r2SCAN+rVV10 predicts that ZrS2Br12 [R-3m] has an energy above hull of 22 meV/atom, a cohesive energy of 2.53 eV/atom and a density of 3.34 g/cm³.
r2SCAN+rVV10 predicts that C13H8Cl2O [C2/c] has an energy above hull of 220 meV/atom, a cohesive energy of 5.27 eV/atom and a density of 1.60 g/cm³.
r2SCAN+rVV10 predicts that C2H10Cl4N2Zn [P212121] has an energy above hull of 54 meV/atom, a cohesive energy of 3.57 eV/atom and a density of 1.95 g/cm³.
r²SCAN predicts that tetragonal Ru2Ge3 has an energy above hull of 6 meV/atom, a cohesive energy of 5.17 eV/atom and a density of 9.14 g/cm³. In experiments on Ru2Ge3 (orthorhombic, Pbcn), the density is 9.23 g/cm³.